Computed values

Task: estimate the r2SCAN+rVV10 result for Bi2Ge2S5 in P-3m1.
Answer: modulus of volume elasticity 39 GPa

Task: estimate the DFT-r2SCAN result for Ta3SiN4 in Pm-3m.
Answer: modulus of volume elasticity 291 GPa

Q: What does DFT-r2SCAN give for Cd2Sn2As3P in C2?
A: The modulus of volume elasticity is 58 GPa, the shear modulus is 27 GPa and the modulus of elasticity is 70.4 GPa.